Calculated properties

When Ca3Al2Ge3 (No. 62) is calculated with r²SCAN, the G-modulus is 44.2 GPa, the Young's modulus is 105 GPa, the Poisson's ratio is 0.18, the mass per unit volume is 3.57 g/cm3, the B is 54.5 GPa and the universal anisotropy factor AU is 0.16.
We ran r²SCAN+U on MnGaO3 (Cmcm) and found that its electron DOS mass mde is 2.0 m_0, its conduction-band effective DOS at 300 K is 7.1e+19 cm^-3, its separation between the lowest conduction band and the next one of the same spin is 0.12 eV, its hole eff. mass is 4.1 m_0, its hole density-of-states effective mass is 4.8 m_0 and its NV (300 K) is 2.7e+20 cm^-3.
When Fe6GeSi (No. 123) is calculated with r²SCAN (remark: without LO-TO splitting), the maximum zone-center phonon frequency (no LO-TO splitting) is 340 cm-1.
We ran r²SCAN+U on Co2O(CO3)2 (No. 5) and found that its E(VB) − E(VB−1) in the spin channel of the valence-band maximum is 0.04 eV.